Computed values

| Compound | Symmetry | Functional | Result |
|---|---|---|---|
| Ti3Pd4 | R-3, no. 148 | r2SCAN | optical dielectric constant (real part, 633 nm) 4.2; imaginary permittivity ε″ at 633 nm 19 |
| V11Pt | Immm | r2SCAN | optical dielectric constant (real part, 633 nm) -3.1; imaginary permittivity ε″ at 633 nm 25 |
| Y2Mg | Cmcm, no. 63 | r2SCAN | optical dielectric constant (real part, 633 nm) -1.1; imaginary permittivity ε″ at 633 nm 21 |
| MgPd4Ga2Al | R-3m, no. 166 | r2SCAN | optical dielectric constant (real part, 633 nm) -8.0; imaginary permittivity ε″ at 633 nm 2.4 |
| Rh3Te8 | R-3, no. 148 | r2SCAN+rVV10 | optical dielectric constant (real part, 633 nm) 11; imaginary permittivity ε″ at 633 nm 22 |
| Y2Al3Sn | Pmm2 | r2SCAN | optical dielectric constant (real part, 633 nm) -0.76; imaginary permittivity ε″ at 633 nm 26 |
| BaAu10Sn | Pmmm | r2SCAN | optical dielectric constant (real part, 633 nm) -7.9; imaginary permittivity ε″ at 633 nm 14 |
| Y6Zn5Al | Cmmm | r2SCAN | optical dielectric constant (real part, 633 nm) 3.5; imaginary permittivity ε″ at 633 nm 20 |
| SrPdZn2 | R-3m, no. 166 | r2SCAN | optical dielectric constant (real part, 633 nm) -9.6; imaginary permittivity ε″ at 633 nm 7.0 |
| Pt5InGa | P4/mmm, no. 123 | r2SCAN | optical dielectric constant (real part, 633 nm) -3.0; imaginary permittivity ε″ at 633 nm 22 |
| LaRh6Ge3As | P-6m2, no. 187 | r2SCAN | optical dielectric constant (real part, 633 nm) 3.9; imaginary permittivity ε″ at 633 nm 23 |
| Ti3Pd4Zn2 | C2/m, no. 12 | r2SCAN | optical dielectric constant (real part, 633 nm) 2.9; imaginary permittivity ε″ at 633 nm 23 |
| Nb4SnC2P | P-6m2, no. 187 | r2SCAN | optical dielectric constant (real part, 633 nm) 1.5; imaginary permittivity ε″ at 633 nm 18 |
| Mg7Pd2Zn2 | C2/m | r2SCAN | optical dielectric constant (real part, 633 nm) -18; imaginary permittivity ε″ at 633 nm 18 |
| Fe4Co5 | I4/mmm, no. 139 | r2SCAN | imaginary permittivity ε″ at 633 nm 16 |
| La4AgAu3 | Pmm2, no. 25 | r2SCAN | optical dielectric constant (real part, 633 nm) -9.5; imaginary permittivity ε″ at 633 nm 12 |